Simulation summary

With RPBE, we obtain for cubic Li3Bi in Fm-3m a cell volume V (Z = 4) of 315.4 Å³.
Calculations on HfTi3Ru4 in R-3m with DFT (r2SCAN) yield a volume of the conventional unit cell (hexagonal axes) of 361.2 Å³, a number of formula units Z of 3 and a volume per atom of 15.05 Å³.
Calculations on C16H14N4O in P21 with r2SCAN+rVV10 yield a volume of the unit cell (Z = 2) of 662.9 Å³.
With DFT (r2SCAN), we obtain for Cd5(AsO4)3Cl in P63/m a conventional cell volume (Z = 2) of 577.1 Å³ and a volume per atom of 13.74 Å³.
Calculations on Zr3SnO8 in I-42m with DFT-LDA yield a unit cell volume (Z = 2) of 263.1 Å³.
Calculations on Sc2S2Se in R-3m with r2SCAN+D3(BJ) yield a unit-cell volume (hexagonal axes, Z = 3) of 333.7 Å³.
Calculations on CoInO3 in P21/m with r2SCAN+U yield a volume of the unit cell of 222.4 Å³ and a number of atoms in the cell of 20.
Calculations on RbLa3In2Te3 in P3m1 with r2SCAN+rVV10 yield a unit-cell volume (Z = 1) of 317.5 Å³.
Calculations on D019 MgCd3 in P63/mmc with DFT (PBE) yield a cell volume V of 174.6 Å³, a number of formula units Z of 2 and a volume per atom of 21.83 Å³.
Calculations on La2SbSe in R-3m with DFT (PBEsol) yield a unit cell volume (hexagonal axes, 12 atoms) of 364.8 Å³.
Calculations on Lu2SnBr8 in C2/m with optB86b-vdW yield a cell volume (Z = 2) of 733.0 Å³.
With r2SCAN+D4, we obtain for LaBi2O3Cl3 in P21/m a unit cell volume (18 atoms) of 341.8 Å³ and a volume per atom of 18.99 Å³.
Calculations on Ti2Pt2GeSi in R3m with DFT (PBEsol) yield a volume of the conventional unit cell (hexagonal axes) of 304.9 Å³, a number of formula units Z of 3 and a volume per atom of 16.94 Å³.
With DFT (r2SCAN), we obtain for Co5RuAl6 in Cmmm a unit-cell volume (24 atoms) of 279.1 Å³.
Calculations on BaMn2Ge2O7 in Cmcm with DFT (r2SCAN) yield a volume of the unit cell (48 atoms) of 761.3 Å³.
Calculations on Ac2MgTe7 in Cmmm with r2SCAN+rVV10 yield a unit cell volume (20 atoms) of 660.6 Å³.
With r2SCAN+rVV10, we obtain for Cs2TaNiSe4 in C2/c a unit cell volume of 1045 Å³, a number of formula units Z of 4 and a volume per atom of 32.67 Å³.
With PET-OMAD-S (machine-learned potential), we obtain for Zr3GeO8 in I-42m a unit-cell volume of 260.4 Å³, a number of formula units Z of 2 and a volume per atom of 10.85 Å³.
With DFT (r2SCAN), we obtain for Ag2MgGeTe4 in I-4 a cell volume V of 511.4 Å³ and a number of atoms in the cell of 16.
With r2SCAN+rVV10, we obtain for Rb5GaCl6 in C2/m a volume of the conventional unit cell (24 atoms) of 807.1 Å³.
Calculations on TbPtGe in Imm2 with DFT (PBE) yield a unit cell volume (Z = 12) of 713.9 Å³.
Calculations on CsCl-type AgLi in Pm-3m with DFT (PBE) yield a unit cell volume of 32.05 Å³ and a number of atoms in the cell of 2.
With r2SCAN+rVV10, we obtain for Tl2RuBr6 in P4/mnc a volume of the conventional unit cell (18 atoms) of 523.8 Å³ and a volume per atom of 29.10 Å³.
Calculations on NbPtCu4 in F-43m with AM05 yield a volume of the conventional unit cell of 303.4 Å³, a number of atoms in the cell of 24 and a volume per atom of 12.64 Å³.
With DFT (r2SCAN), we obtain for FePtCu2 in I4/mmm a unit-cell volume of 102.4 Å³ and a number of atoms in the cell of 8.
Calculations on IrCuAl2 in Cmme with PET-OMAD-S (machine-learned potential) yield a cell volume V of 211.6 Å³ and a number of atoms in the cell of 16.
With DFT (r2SCAN), we obtain for ScAl3N4 in Amm2 a volume of the conventional unit cell of 182.8 Å³ and a number of formula units Z of 2.
With DFT (PBEsol), we obtain for silver indium diselenide in P4/nmm a unit cell volume (Z = 2) of 174.9 Å³.
With optB86b-vdW, we obtain for AuGa2Te4 in R-3m a cell volume (hexagonal axes, 21 atoms) of 604.4 Å³.
With MACE-MPA-0 (machine-learned potential), we obtain for RbLiF2 in C2/c a cell volume of 542.0 Å³, a number of formula units Z of 8 and a volume per atom of 16.94 Å³.
With DFT-LDA, we obtain for chalcopyrite MgSiP2 in I-42d a cell volume V of 324.7 Å³ and a number of formula units Z of 4.
With vdW-DF3-opt2, we obtain for BeZn3Se2Te2 in Pmm2 a unit cell volume of 192.8 Å³ and a number of formula units Z of 1.